compound; space group; functional; result
hexagonal YFe; P6_3/mmc; PET-OMat-S (machine-learned potential); cell volume V (4 atoms) 81.51 Å³
trigonal Pb3Ge2Si; P3m1; GGA-PBE; "cell volume V 195.7 Å³; number of formula units Z 1; volume per atom 32.62 Å³"
monoclinic CuMg5Cl12; C2/m; r2SCAN+U+rVV10; cell volume V (36 atoms) 785.9 Å³
TaNbMoAu; P4/nmm; r²SCAN; "cell volume V (Z = 2) 137.6 Å³; volume per atom 17.20 Å³"
R-Nb2O5; C2/m; r²SCAN; "cell volume V 196.4 Å³; number of formula units Z 2"
hexagonal CrCo; P-6m2; LDA; "cell volume V 20.41 Å³; number of formula units Z 1; volume per atom 10.20 Å³"
rhombohedral Tl3U3VSe8; R-3m; r2SCAN+rVV10; "cell volume V (hexagonal axes) 1340 Å³; number of atoms in the cell 45"
tetragonal BiScO2S; P4mm; r2SCAN+D3(BJ); cell volume V (5 atoms) 87.54 Å³
tetragonal PtAl2; I4/mmm; EAM (force field); "cell volume V 94.42 Å³; number of atoms in the cell 6; volume per atom 15.74 Å³"
orthorhombic CS2; Pnma; BEEF-vdW; "cell volume V 381.6 Å³; number of atoms in the cell 12"
Ta3Nb; Cmcm; GGA-PBEsol; cell volume V (16 atoms) 282.6 Å³
monoclinic Sm(OH)2Br; P2_1/m; vdW-DF-cx; "cell volume V 153.1 Å³; number of formula units Z 2"
CoRuF8; P-1; r²SCAN; "cell volume V 130.2 Å³; number of atoms in the cell 10"
orthorhombic AgGaS2; -; r²SCAN; "cell volume V 345.4 Å³; number of formula units Z 4"
Ag2TeS3; P-1; r2SCAN+rVV10; "cell volume V (12 atoms) 258.0 Å³; volume per atom 21.50 Å³"
monoclinic CaCuAuGeS4; C2; PET-OMAD-S+D3(BJ) (machine-learned potential); "cell volume V 304.5 Å³; number of atoms in the cell 16"